With r2SCAN meta-GGA, we obtain for ScV2Ru3 in P4/mmm a mean Sc Bader volume of 9.7 Å³, a mean V Bader volume of 9.4 Å³ and a mean Ru Bader volume of 19.1 Å³. With r2SCAN meta-GGA, we obtain for Rh₅In₄Sn in P4/mmm, no. 123 a mean Rh Bader volume of 17.9 Å³, a mean In Bader volume of 15.1 Å³ and a mean Sn Bader volume of 15.4 Å³. Calculations on Y₂GaAlGe in Pmmn, no. 59 with r2SCAN meta-GGA yield a mean Y Bader volume of 17.0 Å³, a mean Ga Bader volume of 31.8 Å³, a mean Al Bader volume of 14.5 Å³ and a mean Ge Bader volume of 35.7 Å³. With r2SCAN meta-GGA, we obtain for CsNa2Ca2F7 in I4/mmm a mean Cs Bader volume of 33.5 Å³, a mean Na Bader volume of 8.1 Å³, a mean Ca Bader volume of 11.5 Å³ and a mean F Bader volume of 17.2 Å³.